Computed values

CrSi2 [Fddd] (T/K = 300) was studied in r²SCAN, where its third-order force as a percentage of the second-order force for classical thermal displacements equals 11, its four-phonon percentage of the total scattering rate of heat-carrying phonons equals 5 and its percentage of κ_lat carried by phonon coherences equals 1.

Y2PdGe3 [Pmm2] was studied in r²SCAN, where its partial DOS of Y 4d states at EF per eV and Y atom equals 0.56, its partial DOS of Pd 4d states at EF per eV and Pd atom equals 0.15, its partial DOS of Ge 4s states at EF per eV and Ge atom equals 0.034 and its partial DOS of Ge 4p states at EF per eV and Ge atom equals 0.17.